Calculated properties

Crystal & Symmetry & Functional & Coefficient of the T-linear term in the electronic heat capacity [mJ/(mol K²)] \\
\hline
Ta5VNi2 & P-4m2 & PBEsol+DMFT & 23.248 \\
VCo2Pt & P4/mmm & PBEsol+DMFT & 17.268 \\
Ir5Rh4 & I4/mmm & PBEsol+DMFT & 22.986 \\
PdNi6Si4 & P3m1 & PBEsol+DMFT & 18.13 \\